{"compound": "manganese dihydroxide", "space_group": "P212121, No. 19", "method": "DFT-PBE", "total spin moment per formula unit [μB]": 0.00}
{"compound": "MnNbSi2", "space_group": "P21", "method": "AM05", "remark": "another spin order may be lower", "magnetic moment [μB per formula unit]": 0.8}
{"compound": "Cr8GaGe3C4", "space_group": "Pmm2", "method": "DFT (r2SCAN)", "magnetic moment per formula unit [μB]": 1.17}
{"compound": "elpasolite Rb2NaYF6", "method": "DFT (r2SCAN)", "net magnetic moment [μB per formula unit]": 0.00}
{"compound": "3R-niobium(IV) selenide", "method": "rev-vdW-DF2", "magnetic moment per formula unit [μB]": 0.00}
{"compound": "hollandite-type KCr4O8", "method": "r²SCAN+U", "total spin moment per formula unit [μB]": 9.00}
{"compound": "LiCr2F6", "space_group": "Cccm, No. 66", "method": "r²SCAN+U", "magnetic moment [μB per formula unit]": 0.00}
{"compound": "Fe4SiO5(PO4)F", "space_group": "C2, No. 5", "method": "r²SCAN+U", "magnetic moment [μB/formula unit]": 0.00}
{"compound": "SnMnO4", "space_group": "P21/c, No. 14", "method": "hybrid DFT (HSE06)", "net magnetic moment [μB/formula unit]": 0.00}
{"compound": "Nb4C3Sb2", "space_group": "P-3m1, No. 164", "method": "r²SCAN+rVV10", "magnetic moment per formula unit [μB]": 0.00}
{"compound": "MgMn2Rh3O8", "space_group": "R-3m", "method": "DFT (r2SCAN)", "total magnetic moment per formula unit [μB]": 0.00}
{"compound": "Y6Rh5Cu", "space_group": "Cmmm, No. 65", "method": "DFT (r2SCAN)", "total spin moment [μB per formula unit]": 0.00}
{"compound": "Ti4Ni2Pt3", "space_group": "C2/m, No. 12", "method": "DFT (r2SCAN)", "total spin moment [μB/formula unit]": 0.00}
{"compound": "Co7Ni2", "space_group": "P-31m, No. 162", "method": "DFT-PBEsol", "total magnetic moment per formula unit [μB]": 12.61}
{"compound": "ZrTiPdAg", "space_group": "P4mm, No. 99", "method": "DFT (r2SCAN)", "total magnetic moment per formula unit [μB]": 0.00}
{"compound": "TiTaNbO4N2", "space_group": "P-1, No. 2", "method": "DFT (r2SCAN)", "magnetic moment [μB per formula unit]": 0.00}
{"compound": "BaCrN3", "space_group": "P21/m, No. 11", "method": "DFT (r2SCAN)", "net magnetic moment [μB/formula unit]": 1.0}
{"compound": "KNb4O6", "space_group": "P4/mmm", "method": "DFT (r2SCAN)", "total spin moment per formula unit [μB]": 0.00}
{"compound": "KNi2S2", "space_group": "I4/mmm", "method": "DFT (r2SCAN)", "remark": "doubtful", "magnetic moment [μB/formula unit]": 2.31}
{"compound": "K2(OH)Br", "space_group": "P21/m", "method": "DFT (r2SCAN)", "net magnetic moment [μB per formula unit]": 0.00}
{"compound": "PbYBiSe4", "space_group": "P2/m, No. 10", "method": "DFT (r2SCAN)", "total magnetic moment [μB per formula unit]": 0.00}
{"compound": "PdPt2S6", "space_group": "P21/c, No. 14", "method": "hybrid DFT (HSE06)", "total spin moment [μB/formula unit]": 0.00}
{"compound": "MnSeF", "space_group": "P3m1, No. 156", "method": "TM", "total magnetic moment [μB/formula unit]": 4.00}
{"compound": "TiCo2Mn", "space_group": "Fm-3m", "method": "DFT-PBEsol", "net magnetic moment [μB/formula unit]": 4.82}